MgGaBi3Te in #164
functional: rev-vdW-DF2
magnetic moment per formula unit: 0.00 μB

U3Si2B4 in #65
functional: r²SCAN
magnetic moment per formula unit: 0.00 μB

Ga2Te3 in #44
functional: r²SCAN
magnetic moment per formula unit: 0.00 μB

InSb5 in #71
functional: r2SCAN+rVV10
magnetic moment per formula unit: 0.00 μB

Zn2NiO3 in #164
functional: HSEsol
magnetic moment per formula unit: 0.00 μB

WVSe2Te2 in P-6m2
functional: vdW-DF-C09
remark: another spin order may be lower
magnetic moment per formula unit: 0.89 μB

Nb2WB2 in #127
functional: r²SCAN
magnetic moment per formula unit: 0.00 μB

AgSbSeS in F-43m
functional: r²SCAN
magnetic moment per formula unit: 0.00 μB

CaZnS2 in Pmn21
functional: r2SCAN+rVV10
magnetic moment per formula unit: 0.00 μB

Np2Pt2Bi in #127
functional: r²SCAN
magnetic moment per formula unit: 0.00 μB

Zr2Ti2CrN5 in I4mm
functional: PBEsol
remark: not the ground state
magnetic moment per formula unit: 2.41 μB

YAcCr2O8 in #22
functional: r2SCAN+U
magnetic moment per formula unit: 2.00 μB

Ba3B2N4 in #221
functional: r²SCAN
magnetic moment per formula unit: 0.00 μB

NbPSe in #71
functional: r²SCAN
magnetic moment per formula unit: 0.00 μB

Zr10Sn3Si3 in #189
functional: r²SCAN
magnetic moment per formula unit: 0.00 μB

ScIrGa2 in #63
functional: r²SCAN
magnetic moment per formula unit: 0.00 μB

CsCuScF6 in Imma
functional: r²SCAN
magnetic moment per formula unit: 0.00 μB

MnRh2Pt3 in #15
functional: r²SCAN
magnetic moment per formula unit: 0.00 μB

Ba2SrTeO6 in R-3
functional: HSE06
magnetic moment per formula unit: 0.00 μB

KFeN2 in C2/c
functional: r²SCAN
magnetic moment per formula unit: 0.00 μB

LiSrPd in #129
functional: r²SCAN
magnetic moment per formula unit: 0.00 μB

Ti15CrGa8 in #187
functional: r²SCAN
magnetic moment per formula unit: 1.54 μB

HgHCO3 in P-1
functional: HSE06+D3
magnetic moment per formula unit: 0.00 μB

Li2NbO2F in #194
functional: PBEsol
magnetic moment per formula unit: 0.00 μB

BiBrCl2 in #63
functional: r2SCAN+D4
magnetic moment per formula unit: 0.00 μB

InCrBF6 in P1
functional: r²SCAN
magnetic moment per formula unit: 4.00 μB

Ag11V12O36 in C2
functional: r²SCAN
remark: the magnetic order is undecided
magnetic moment per formula unit: 0.95 μB

CsMnCrTe2 in #66
functional: r²SCAN
magnetic moment per formula unit: 0.00 μB

CrZr2N3 in #139
functional: r²SCAN
remark: another spin order may be lower
magnetic moment per formula unit: 2.93 μB

MnPdF4 in #14
functional: r2SCAN+U
magnetic moment per formula unit: 3.0 μB

Rb4La2BiSbF16 in #1
functional: r²SCAN
magnetic moment per formula unit: 0.00 μB

Ca2Pd5Ga4 in Fmmm
functional: r²SCAN
magnetic moment per formula unit: 0.00 μB